Computed values

TaNi₂ contact on diamond (001) | r2SCAN with HSE06 band edges (remark: this method failed its lab check) | electron barrier 4.26 eV | hole barrier 1.04 eV
Im-3m Na(111) on R-3m RbTmO2(0001) | r2SCAN+rVV10 with HSE06 band edges (remark: this method failed a lab check: a barrier's change between two metals on one substrate; 4f levels left out) | electron barrier 4.36 eV | hole barrier 0.761 eV
C49-TiSi₂(010)/Si(001):Sn_Si, interface site, 1.69×10¹⁴ cm⁻² | hybrid DFT (HSE06) (remark: an idealized interface; the same calculation in r2SCAN failed its lab check) | electron barrier 0.65 eV | hole barrier 0.50 eV
OsB2 on Si(111) | r2SCAN with HSE06 band edges (remark: this method failed its lab check) | electron barrier 0.57 eV | hole barrier 0.55 eV
tetragonal HfO₂ (101) contacted by L21 Co₂FeAl (111) | r2SCAN+rVV10 with HSE06 band edges (remark: this method failed a lab check: a barrier's change between two metals on one substrate) | electron barrier 2.45 eV | hole barrier 3.86 eV
Cmcm Zr3AlN(010) on R-3m GaGeTe(0001) | r2SCAN+rVV10 with HSE06 band edges (remark: this method failed a lab check: a barrier's change between two metals on one substrate) | electron barrier 0.79 eV | hole barrier 0.02 eV
hexagonal BeO (101̄0) contacted by cubic HfB₁₂ (111) | r2SCAN+rVV10 with HSE06 band edges (remark: this method failed a lab check: a barrier's change between two metals on one substrate) | electron barrier 4.72 eV | hole barrier 4.88 eV
Fm-3m Al(111) on I4/mmm Li2CN2(101) | r2SCAN+rVV10 with HSE06 band edges (remark: this method failed a lab check: a barrier's change between two metals on one substrate) | electron barrier 1.67 eV | hole barrier 3.25 eV
Tl (0001)/fluorite-structured PbF₂ (110) | r2SCAN+rVV10 with HSE06 band edges | electron barrier 2.01 eV
RhSn contact on CdZnTe₂ (110) | r2SCAN with HSE06 band edges (remark: this method failed its lab check) | electron barrier 0.70 eV | hole barrier 0.78 eV
rhombohedral MgCN₂ (011̄2) contacted by fcc Pb (100) | r2SCAN+rVV10 with HSE06 band edges (remark: this method failed a lab check: a barrier's change between two metals on one substrate) | electron barrier 2.40 eV | hole barrier 2.63 eV
hexagonal Si₃N₄ (101̄0) contacted by orthorhombic Y₃Ge₄ (001) | r2SCAN+rVV10 with HSE06 band edges (remark: this method failed a lab check: a barrier's change between two metals on one substrate) | electron barrier 3.55 eV | hole barrier 2.24 eV